First-principles data

Al2BAs3 (space group I-4m2), biaxial ε_∥ = +1.5%, (001) plane
functional: PET-OMAD-S+D3(BJ) (machine-learned potential)
mean atomic volume: 19.4 Å³ per atom

wurtzite beryllium oxide (space group P6_3mc), F_O-B_Be complex
functional: DFT-r2SCAN
remark: B_Be–F_O can rearrange into a lower defect
association energy ((B_Be–F_O)^•• from B_Be^• + F_O^•, energy cost of separating the pair): -0.96 eV
association energy ((B_Be–F_O)^• from B_Be^× + F_O^•, energy cost of separating the pair): 1.22 eV
association energy ((B_Be–F_O)^× from B_Be′ + F_O^•, energy cost of separating the pair): 1.79 eV
association energy ((B_Be–F_O)′ from B_Be′ + F_O^×, energy cost of separating the pair): 2.45 eV
association energy ((B_Be–F_O)′′ from B_Be′ + F_O′, energy cost of separating the pair): 2.16 eV

GaAlIn2Zr4 (space group Cmmm)
functional: DFT-PBEsol
theoretical band gap: 0.00 eV

InCsBr2 (space group R-3m)
functional: DFT-PBEsol
lowest zone-centre optic mode frequency (negative when imaginary): 34.04 1/cm
direction-averaged optical dielectric constant: 3.803
directionally averaged long-wavelength refractive index: 1.950
birefringence (n_e − n_o): -0.096

Cs2CoF6 (cesium hexafluorocobaltate(IV)) (space group Fm-3m), (110) slab, 2 F termination above Cs2CoF2
functional: r2SCAN+U
surface energy σ: 0.19 J m-2

Al2NiMg (space group Pnma)
functional: DFT-r2SCAN
Drude plasma energy ħΩ_p: 2.37 eV
r.m.s. Fermi speed: 3.88 ×10⁵ m/s
product of electrical resistivity ρ and carrier mean free path λ: 38.2 ×10⁻¹⁶ Ω m²
smallest principal plasma frequency: 2.16 eV
Drude plasma energy (maximum over directions): 2.55 eV
resistivity scaling figure of merit ρλ for the best axis: 35.3 ×10⁻¹⁶ Ω m²

CaSr4Te5 (space group I4/mmm), (110) slab, thickness t = 13.1 Å
functional: DFT-HSE06
surface EA: 2.41 eV

Ti5PtSb3 (space group P63/mcm)
functional: DFT-r2SCAN
mean atomic volume: 18.1 Å³ per atom

SiC, S migration by the vacancy mechanism, 4H, on Si's site, paired with a vacancy of Si, charge -2
functional: DFT-HSE06
remark: this method missed its lab check
activation energy for migration in the (0 0 1) plane: 4.64 eV

Cu4NiK2F2 (space group P4/nmm)
functional: DFT-r2SCAN
remark: the magnetic order is undecided
total magnetic moment per atom: 0.01 μB/atom

PdNbSi (space group Pnma)
functional: DFT-PBEsol
DOS near E_F (about ±0.4 eV): 0.571 states/eV per atom
arithmetic mean of the Voigt and Reuss shear moduli: 91.71 GPa
E_VRH: 240.8 GPa
Voigt-Reuss-Hill Poisson ratio ν_VRH: 0.313
speed of sound (longitudinal, polycrystalline): 6.292 km s⁻¹
speed of sound (shear waves, polycrystal): 3.285 km s⁻¹

ZrSc2Ca3O9 (space group P-3m1)
functional: DFT-r2SCAN
mean atomic volume: 13.8 Å³ per atom

Pt2ScSi (space group Cmcm)
functional: DFT-r2SCAN
mean interband ε″ (800–2500 nm): 12

SnAu3Sb2 (space group I4/mmm), (100) slab, thickness t = 4.0 Å
functional: DFT-HSE06
work function: 4.55 eV

Cd2Pt4Y3Ca (space group C2)
functional: PET-OMAD-S (machine-learned potential)
mean atomic volume: 21.2 Å³ per atom

Ga3Mn4Nb2C3 (space group C2/c)
functional: DFT-r2SCAN
mean Bader charge on niobium atoms: 1.44 e
mean Bader charge on manganese atoms: 0.80 e
mean Bader charge on gallium atoms: -0.45 e
mean Bader charge on carbon atoms: -1.57 e

Bi3KO4Cl2 (space group Cmcm)
functional: DFT-r2SCAN
CBM effective mass: 0.46 m_0

Al8Cu4Ca (space group I4/mmm), neutral point defect Vac_Al, under Al-rich conditions, 8j site with fractional coordinates 0.28, 0.5, 0
functional: DFT-r2SCAN
formation energy E_f: 0.86 eV

La4GeAs2Se (space group P2/m)
functional: r2SCAN+rVV10
occupied Se 4p band center relative to the Fermi level: -3.60 eV

GdSbO4 (space group P2_1/c)
functional: DFT-r2SCAN
theoretical smallest valence-to-conduction band separation at the same k-point: 3.26 eV
theoretical band gap in the presence of spin-orbit coupling: 3.20 eV

Fm-3m TiN(100) on Fm-3m LaN(100)
functional: r2SCAN+rVV10 with HSE06 band edges
remark: this method failed a lab check: a barrier's change between two metals on one substrate
Schottky barrier Φ_n: -0.608 eV
Schottky barrier Φ_p: 1.25 eV

Al3Re on amorphous HfSiO4
functional: DFT-r2SCAN
remark: a learned potential made the glass; this method failed a lab check: effective work function on HfO₂
Φ_m,eff: 4.041 eV

molybdenum diselenide monolayer supported on hafnium nitride (100)
functional: r2SCAN+rVV10
rigid work of separation: 1.260 J m-2
vertical separation d_z at the interface: 2.904 Å
work function Φ of the contact: 2.287 eV
vacuum level change (sheet-covered minus bare surface): 2.022 eV

UAc2CeO8 (space group P2/m)
functional: DFT-r2SCAN
energy separation ΔE to the next valence band: 0.08 eV

MgNd2Sb4 (space group P-4m2)
functional: r2SCAN+rVV10
E_f: -0.92 eV/atom

MgCu2SiTe4 (space group R-3m)
functional: r2SCAN+rVV10
total magnetic moment per atom: 0.00 μB/atom

Ti4Ga5Sn (space group P4/m)
functional: DFT-r2SCAN
g(E_F): 0.38 per eV per atom

boron subarsenide (10-11) [R-3m]/DyNiSb(110) [F-43m] heterojunction
functional: r2SCAN+rVV10 with HSE06 band edges
remark: 4f levels left out
hole barrier from the film into the substrate: -2.11 eV
electron barrier from the substrate into the film: 0.85 eV

Ga4AgTe7 (space group Pmn2_1)
functional: r2SCAN+rVV10
V_zz(Ag): 14.7 ×10²¹ V/m²
Ag-site field-gradient asymmetry parameter: 0.14

GaV4GeN2 (space group P-6m2)
functional: DFT-r2SCAN
ε_1 at 633 nm: -0.50
ε_2 at 633 nm: 15

SrGeSe2 (space group Pmc2_1), holes
functional: HSE06+SOC
peak τ-scaled power factor σS²/τ at 300 K: 9.8 ×10¹⁰ W/(m K² s)
peak τ-scaled power factor σS²/τ at 600 K: 33 ×10¹⁰ W/(m K² s)
peak τ-scaled power factor σS²/τ at 900 K: 55 ×10¹⁰ W/(m K² s)

PtTeSe4 (space group C2/m)
functional: rVV10
theoretical band gap: 0.00 eV